Calculated properties

## Cr$_2$AgSe$_4$ [#227]
r2SCAN results
conventional cell volume (Z = 8): 1216 Å³
volume per atom: 21.71 Å³

## BaCaF2 [R-3m]
r2SCAN+rVV10+SOC results
volume of the unit cell (hexagonal axes, 12 atoms): 311.4 Å³

## ordered PbSnS$_{0.5}$Se$_{1.5}$ [#12]
PET-MAD-S 1.6 (machine-learned potential) results
unit-cell volume: 445.3 Å³
number of atoms in the cell: 16

## Ba2Sb [I4/mmm]
PBEsol results
unit cell volume (Z = 4): 492.0 Å³

## fcc ScH$_2$
r2SCAN results
cell volume V: 107.9 Å³
number of atoms in the cell: 12
volume per atom: 8.990 Å³

## Hg2O [Pn-3m]
PBE results
unit cell volume: 147.9 Å³
number of formula units Z: 2
volume per atom: 24.65 Å³

## GaTh$_2$ [#140]
PBEsol results
conventional cell volume: 317.8 Å³
number of atoms in the cell: 12

## NiRuHfSi$_2$ [#119]
LDA results
volume of the unit cell (10 atoms): 138.6 Å³

## ordered PbS$_{0.25}$Se$_{0.25}$Te$_{0.5}$ [#6]
PET-OMAD-S (machine-learned potential) results
unit-cell volume (8 atoms): 255.4 Å³

## YPd2CuGa2 [P-3m1]
PBEsol results
unit cell volume (6 atoms): 99.87 Å³

## Tl$_4$Pt$_6$B [#166]
r2SCAN results
unit cell volume (hexagonal axes, 33 atoms): 633.6 Å³

## AlIn$_3$Sb$_4$ [#160]
PBEsol results
volume of the unit cell (hexagonal axes): 796.8 Å³
number of formula units Z: 3

## ordered Cd$_{0.5}$Hg$_{0.25}$Mg$_{0.25}$Te [#25]
HSE06 results
unit cell volume (8 atoms): 279.5 Å³
volume per atom: 34.94 Å³

## Li4Cr2(HPO4)3(PO4) [P1]
r2SCAN+U results
unit cell volume: 292.3 Å³
number of atoms in the cell: 29
volume per atom: 10.08 Å³

## Sc3Se2S [Cmcm]
HSE06 results
volume of the unit cell (24 atoms): 469.4 Å³

## SnSi6C [P3m1]
r2SCAN+SOC results
unit cell volume: 153.9 Å³
number of atoms in the cell: 8

## PaTaO5 [C2/c]
r2SCAN+rVV10 results
unit cell volume: 394.5 Å³
number of formula units Z: 4
volume per atom: 14.09 Å³

## ordered Sn$_{0.5}$Ge$_{0.5}$Te [#8]
PBE results
unit-cell volume (8 atoms): 248.5 Å³
volume per atom: 31.06 Å³

## Mn$_2$MgO$_8$ [#164]
rVV10 results
unit-cell volume: 151.0 Å³
number of formula units Z: 1
volume per atom: 13.73 Å³

## Ni$_3$Ca$_2$Ge$_2$Si$_2$ [#63]
r2SCAN results
cell volume: 592.6 Å³
number of formula units Z: 4
volume per atom: 16.46 Å³

## Cu15Ge4 [I-43d]
r2SCAN results
unit cell volume: 934.8 Å³
number of formula units Z: 4

## GaAlSc$_4$N$_6$ [#8]
PBEsol results
unit cell volume (Z = 2): 251.0 Å³

## ZnCo$_5$Fe$_2$ [#139]
r2SCAN results
unit-cell volume: 182.1 Å³
number of atoms in the cell: 16

## PtNiAs$_4$ [#14]
PBEsol results
unit-cell volume (Z = 2): 200.8 Å³
volume per atom: 16.74 Å³